First-principles data

Crystal, Symmetry, Theory, Remark, Bulk over shear modulus, Longitudinal sound speed [km/s], Transverse sound speed [km/s], Mean sound speed [km/s], Debye temperature [K], Minimum lattice thermal conductivity [W/(m K)]
Ta3GeN, "Cmcm, No. 63", r2SCAN, "metallic, and in good metals electrons carry most of the heat", 2.37, 5.15, 2.68, 3.00, 368, 0.99
C10H18MnN2O8, "P2_1/c, No. 14", r2SCAN+rVV10, -, 2.10, 4.36, 2.35, 2.63, 372, 1.1
YCu2Sn, "P6_3/mmc, No. 194", r2SCAN, "metallic, and in good metals electrons carry most of the heat", 2.22, 4.49, 2.38, 2.66, 299, 0.73
Ag2ScAsSe4, Imma, r2SCAN, -, 2.71, 4.12, 2.05, 2.30, 245, 0.59